{"formula": "cubic Nb₆InAs", "sg": "F4₁32", "xc": "r2SCAN+rVV10", "enthalpy of formation [eV/atom]": -0.26}
{"formula": "Pd3CuAgSb", "sg": "Pm", "xc": "PBEsol+DMFT", "long-time d-shell moment in the paramagnet (maximum over sites) [Bohr magnetons]": 0.021, "largest instantaneous d-shell magnetic moment [Bohr magnetons]": 0.659, "ratio of the quasiparticle effective mass to the band mass": 1.018}
{"formula": "orthorhombic Ca₂BN₂F", "sg": "Pnma", "xc": "r2SCAN", "elastic constant C44 [GPa]": 14.2, "elastic constant C55 [GPa]": 45.1, "elastic constant C66 [GPa]": 39.0}
{"formula": "K3Al2Sb3", "sg": "Cmcm", "xc": "r2SCAN+rVV10", "enthalpy of formation [eV/atom]": -0.52}